| Formula | Space group | System | Functional | Remark | Result |
|---|---|---|---|---|---|
| SrAgTeBr | R-3m | - | r2SCAN+rVV10 | - | closest Ag–Te contact distance 2.86 Å; closest Sr–Br contact distance 3.06 Å |
| hexagonal AlPdSr | #189 | on the lattice of SrPdIn | GGA-PBEsol | - | calculated bandgap 0.00 eV |
| Ba3(AsO4)2 | R-3m | Cl on O's site, site 6c at 0 0 0.33 | r2SCAN with HSE06 band edges | further charges may be stable | trap level E_t − E_v (1+/1−) 3.60 eV; trap depth E_c − E_t (1+/1−) 2.68 eV |
| chalcopyrite silver indium telluride | - | free holes | r2SCAN with spin–orbit coupling | The undoped crystal's own electrons and holes change the coefficient by 10 μV/K or more up to 10¹⁸ per cm³ at 600 K and up to 10¹⁹ at 900 K, and the second set's often at heavier doping and lower temperature too. Those values, of which some even have their sign reversed, hang on the gap, and on giving electrons and holes the same relaxation time. r2SCAN usually makes a gap too narrow. HSE06 gives these bands a gap of 0.79 eV | Seebeck coefficient S at T = 600 K and doping concentration 1e+18 cm⁻³ 438 μV K⁻¹; Seebeck coefficient S at T = 600 K and doping concentration 1e+19 cm⁻³ 346 μV K⁻¹; Seebeck coefficient S at T = 600 K and doping concentration 1e+20 cm⁻³ 172 μV K⁻¹; Seebeck coefficient S at T = 600 K and doping concentration 1e+21 cm⁻³ 62 μV K⁻¹ |